DFT results

GeSb₂Se₄ [R3̄m] was studied in rev-vdW-DF2, where its cell volume V (hexagonal axes) equals 528.5 Å³, its number of formula units Z equals 3 and its volume per atom equals 25.17 Å³.
Within DFT-r2SCAN, LaTiTa5Mo3 [P4/nmm] is found to have a cell volume V (Z = 2) of 375.6 Å³ and a volume per atom of 18.78 Å³.